{"compound": "Sn3SeTe2", "space_group": "P-3m1, trigonal", "system": "ordered P3m1 structure with 17% unlike-atom pairs", "method": "PET-OMat-S (machine-learned potential)", "relative energy taking the P-3m1 atomic ordering with 33% unlike-species pairs as zero [meV per atom]": 0.708}